Crystal, Symmetry, Method, Formation energy [eV per atom]
IrSc2Si, P21/m, r²SCAN, -0.9
GeMn2Ni, I4/mmm, r²SCAN, -0.2
GaLa2Te, P4/mmm, r²SCAN+rVV10, -1.2
CrMnO6Sr2, Fm-3m, r²SCAN+U, -2.6
double perovskite Ba2NbO6Sc, Fm-3m, r²SCAN, -3.4
Sc6Ge2PTe3, C2/m, r²SCAN, -1.3
CeFrO8S2, P-3, r²SCAN+U, -2.3
KMgRhF6, Imma, r²SCAN, -2.8
C2V5, C2/m, r²SCAN, -0.4
CdHg2MgTe4, P3m1, PBEsol, -0.4
zircon-type HoO4V, -, PBE, -3.1
Ag3AlB8, P6/mmm, MACE-MPA-0 (machine-learned potential), 0.3
VNbMoRu3, P4mm, r²SCAN, -0.2
Cs2EuBr4, I4/mmm, r²SCAN+rVV10, -2.2
Mo2SSe3Te2W, Cm, r²SCAN+rVV10, -0.6
Ag6AlInMg8, I4/mmm, PET-OMAD-S (machine-learned potential), -0.2